First-principles data

r²SCAN+DMFT at 600 K with a fixed double counting, paramagnetic predicts that Nb2W3Mo4 in P-3m1, trigonal has a paramagnet's gap by DMFT of 0.0 eV, a mass enhancement by DMFT of 1.05, an electronic heat capacity coefficient γ by DMFT, per formula unit of 8.9 mJ/(mol K²), a largest instantaneous local moment along one axis by DMFT of 1.71 μB and a paramagnet's largest lasting local moment along one axis by DMFT of 0.03 μB.